We ran LDA (VWN) on BeZnS2 in P3m1, #156 (+3% uniaxial strain along [0001], other dimensions held) and found that its hole mass (harmonic mean over directions) is 0.518 m_e.
When Ti3Sb in Pm-3n, #223 is calculated with r²SCAN, the largest atomic moment is 0.59 μB, the magnetisation is 0.42 T, the size of the spin polarisation at Fermi level is 3 % and the lead of parallel spins over the best other order is 15 meV per magnetic atom.
We ran r2SCAN+D3(BJ) on HfPtSe4 in P2/m, #10 and found that its density is 8.144 g/cm³, its mean distance to the nearest neighbour is 2.565 Å, its lattice constant a is 6.069 Å, its lattice constant b is 3.740 Å, its lattice constant c is 6.196 Å and its β of the conventional cell is 91.57 °.
When Be2(BO3)Br in R-3c, #167 is calculated with r²SCAN, the magnetic moment is 0.00 μB/atom.